Computed values

1. Y2Ni2Sn [P4/mbm, tetragonal]: DFT-r2SCAN cell volume 197.7 Å³, number of atoms in the cell 10, volume per atom 19.77 Å³
2. hexagonal La2O3 [P-3m1, trigonal]: DFT-r2SCAN unit cell volume 82.16 Å³, number of atoms in the cell 5
3. ZrV5O3 [P31m, trigonal]: DFT-r2SCAN cell volume 102.2 Å³, number of atoms in the cell 9
4. Pb4SnTe5 [R-3m, rhombohedral]: DFT-PBEsol conventional cell volume (hexagonal axes, Z = 3) 988.8 Å³
5. PbSi2 [P-6m2]: DFT-PBE conventional cell volume 322.3 Å³, number of formula units Z 4, volume per atom 26.86 Å³
6. rock salt GeSe: DFT-PBEsol cell volume (8 atoms) 171.8 Å³
7. Sb4GaP4As [Imm2, orthorhombic]: PET-OMat-S (machine-learned potential) unit cell volume (20 atoms) 551.7 Å³
8. LaNb7S16 [Pmma]: r2SCAN+rVV10 unit cell volume 991.2 Å³, number of atoms in the cell 48